crystal  space group  theory  conventional cell volume (40 atoms) [Å³]
Sr8TeSe3H8  C2/m  hybrid DFT (HSE06)  835.6